Computed values

Task: estimate the r2SCAN meta-GGA result for Dy3O4Br (space group Cmcm).
Answer: hole effective mass along the a axis 1.5 m_0, hole effective mass along b 2.2 m_0 and mh* along c 8.3 m_0

Task: estimate the r2SCAN meta-GGA result for AgScSnSe3 (space group Cmcm).
Answer: hole effective mass along b 0.34 m_0, hole effective mass along the a axis 1.1 m_0 and mh* along c 1.6 m_0

Task: estimate the r²SCAN+rVV10 result for monoclinic Bi₄MnSe₇ (bismuth manganese selenide) (space group Cm).
Answer: hole effective mass at 7° from the a axis 0.94 m_0, hole effective mass along b 1.1 m_0 and mh at 7° to the (001) plane normal 2.8 m_0

Task: estimate the r2SCAN meta-GGA result for calcite-type AlBO₃.
Answer: hole effective mass in the ab plane 1.7 m_0 and mh* along c 2.4 m_0

Q: What does r²SCAN+rVV10 give for (ClO2)NbF6 (space group Pmmn)?
A: The hole effective mass along the a axis is 1.5 m_0, the mh* along c is 10 m_0 and the hole effective mass along b is 22 m_0.

Q: What does r2SCAN meta-GGA give for K3NaRe2O9 (space group P63/mmc)?
A: The hole effective mass in the ab plane is 3.6 m_0.

Task: estimate the r²SCAN+rVV10 result for Cs2CaCl3F (space group Immm).
Answer: hole effective mass along the a axis 2.0 m_0 and hole effective mass along b 3.6 m_0

Q: What does r2SCAN meta-GGA give for Sr10Mg5W2Mo3O30 (space group C2/m)?
A: The hole effective mass along b is 1.4 m_0, the hole effective mass along the a axis is 3.3 m_0 and the out-of-plane hole effective mass (⊥ ab) is 4.2 m_0.

Task: estimate the r2SCAN meta-GGA result for orthorhombic CaHfF₆ (calcium hafnium fluoride) (space group Cmme).
Answer: hole effective mass along the a axis 2.2 m_0, mh* along c 3.7 m_0 and hole effective mass along b 6.5 m_0

Q: What does r²SCAN+rVV10 give for monoclinic K₃Y₂ScSe₆ (potassium yttrium scandium selenide) (space group C2/m)?
A: The hole effective mass along the a axis is 0.49 m_0, the hole effective mass along b is 0.50 m_0 and the out-of-plane hole effective mass (⊥ ab) is 3.2 m_0.

Q: What does r²SCAN+U+rVV10 give for triclinic RbTl₂TiBr₆ (rubidium thallium titanium bromide) (space group P1̄)?
A: The effective mass of holes at an angle of 6° to [110] is 1.7 m_0, the effective mass of holes at an angle of 6° to [11̄0] is 2.8 m_0 and the mh at 6° to the (001) plane normal is 14 m_0.

Task: estimate the r²SCAN+rVV10 result for monoclinic Br₄Ge₂Hg (space group Cm).
Answer: hole effective mass at 2° from the a axis 0.94 m_0, mh at 2° to the (001) plane normal 3.4 m_0 and hole effective mass along b 4.4 m_0